Calculated properties

1. Y4Ir3Ag [P4/mmm], iridium-193 Mössbauer spectra: r2SCAN average isomer shift relative to Ir metal 1.58 mm/s
2. MnIr3Al4 [Pmmm], iridium-193 Mössbauer spectra: r2SCAN average isomer shift relative to Ir metal -0.29 mm/s